{"formula": "double perovskite IrNaO6Sm2", "xc": "DFT-r2SCAN", "Curie Weiss temperature without 4f moments [K]": 4.0}
{"formula": "B4CuO10Tm2", "sg": "P2_1/c", "xc": "r2SCAN+U", "Curie Weiss temperature without 4f moments [K]": 0.82}